{"compound": "MoPt2", "space_group": "Immm", "method": "HSE06 hybrid DFT", "cell volume (Z = 2) [Å³]": 89.37}
{"compound": "LaAu₁₁Al", "space_group": "C2/m", "method": "r2SCAN meta-GGA", "cell volume (Z = 2) [Å³]": 494.0, "volume per atom [Å³]": 19.00}
{"compound": "Ga₂NP", "space_group": "P3m1", "method": "DFT-LDA", "cell volume [Å³]": 61.05, "number of atoms in the cell": 4}
{"compound": "fluorite CaF₂", "method": "HSE06 hybrid DFT", "cell volume (Z = 4) [Å³]": 163.5}
{"compound": "Na₄TaO₄", "space_group": "I4/m", "method": "GGA-PBE", "cell volume [Å³]": 282.6, "number of formula units Z": 2}
{"compound": "Li₄SrAs₂", "space_group": "R-3m", "method": "r2SCAN meta-GGA", "cell volume (hexagonal axes) [Å³]": 403.2, "number of formula units Z": 3, "volume per atom [Å³]": 19.20}
{"compound": "PbTe₂₃S₁₂O₈₄", "space_group": "P1", "method": "r²SCAN+rVV10", "cell volume (120 atoms) [Å³]": 1726}
{"compound": "ThOS", "space_group": "P4/nmm", "method": "r2SCAN meta-GGA", "cell volume [Å³]": 107.2, "number of formula units Z": 2, "volume per atom [Å³]": 17.86}
{"compound": "CuP₂", "space_group": "P2₁/c", "method": "GGA-PBEsol", "cell volume (12 atoms) [Å³]": 187.6}
{"compound": "NaCeSe2", "space_group": "R-3m", "method": "GGA-PBEsol", "cell volume (hexagonal axes, 12 atoms) [Å³]": 319.6}
{"compound": "TeO₂", "space_group": "P3₁21", "method": "r2SCAN meta-GGA", "cell volume (9 atoms) [Å³]": 141.9, "volume per atom [Å³]": 15.77}
{"compound": "Li₂O₃(O₂)", "space_group": "Pmn2₁", "method": "r2SCAN meta-GGA", "cell volume (14 atoms) [Å³]": 140.8}
{"compound": "MnTcOBr₄", "space_group": "P2/m", "method": "r²SCAN+U+rVV10", "cell volume [Å³]": 337.5, "number of atoms in the cell": 14}
{"compound": "Ge2SSe", "space_group": "R-3m", "method": "GGA-PBE", "cell volume (hexagonal axes, 12 atoms) [Å³]": 258.2}
{"compound": "EuMn2B6", "space_group": "Immm", "method": "r2SCAN meta-GGA", "cell volume (Z = 2) [Å³]": 168.5, "volume per atom [Å³]": 9.360}
{"compound": "Lu₂O₂Se", "space_group": "P-3m1", "method": "r²SCAN+rVV10", "cell volume [Å³]": 80.15, "number of formula units Z": 1}